Crystal & Symmetry & Theory & Imaginary part of the interband dielectric function at 3 eV & Imaginary part of the interband dielectric function at 5 eV \\
\hline
PtRhZr$_{4}$ & Cmmm & r²SCAN & 15 & 11 \\